Simulation summary

Q: What does LAK give for TaNb3AsSb3 (Pmm2)?
A: The density of states within about 0.2 eV of the Fermi level is 0.223 states/eV per atom.

Task: estimate the PBEsol+DMFT result for Cs2NiTeO6 (P-3m1).
Answer: computed band gap 2.12 eV

Task: estimate the r2SCAN+U result for colquiriite-type LiCaNiF6 (absolute temperature 300 K).
Answer: lattice thermal conductivity 3.5 W/(m K), isotopically pure lattice thermal conductivity 3.5 W/(m K), lattice thermal conductivity in 100 nm grains 2.9 W/(m K), lattice thermal diffusivity 1.2 mm²/s, isochoric heat capacity 2.88 MJ/(m³ K) and heat capacity weighted anharmonic linewidth percent of frequency 4.8

Q: What does HSE06 give for a (11-20) slab of MnCo3 (P-6m2) (3.7 Å thick) (remark: doubtful: it includes the strain energy of another functional's geometry)?
A: The surface energy is 0.69 J/m2.

Task: estimate the r2SCAN result for VRhIr (Cmcm).
Answer: colour CIELAB (L*) 87, colour CIELAB (a*) -1, colour CIELAB (b*) 1 and colour CIELAB (C*) 1

Task: estimate the r2SCAN result for Fe5NiSi2 (P-4m2).
Answer: electrons per atom (filled shells, Fe 3d) 6.9, band centre from the Fermi level (filled shells, Fe 3d) -2.62 eV, electrons per atom (filled shells, Ni 3d) 8.9, band centre from the Fermi level (filled shells, Ni 3d) -2.79 eV, electrons per atom (filled shells, Si 3p) 3.3 and band centre from the Fermi level (filled shells, Si 3p) -4.83 eV

Q: What does perturbation theory (r2SCAN) give for K2InGaSn4 (Cc) (temperature: 600, bands: hse06, carriers: holes, doping: 19)?
A: The electronic permittivity, as AMSET was given it is 20.4.

Task: estimate the r2SCAN result for NASICON-type MnTi4(PO4)6.
Answer: volume 12.7 Å³/atom